DFT results

orthorhombic YAlSi [#63] | MACE-MPA-0 (machine-learned potential) | volume of the unit cell: 234.8 Å³ | number of formula units Z: 4
VP [Fm-3m] | RPBE (remark: doubtful) | volume of the unit cell (8 atoms): 113.3 Å³